First-principles data

Compound	Space group	Theory	Average self-force constant of Zr [N/m]	Average self-force constant of Cu [N/m]	Average self-force constant of Si [N/m]
Cu4Si4Zr3	Immm, orthorhombic	r²SCAN	158	122	174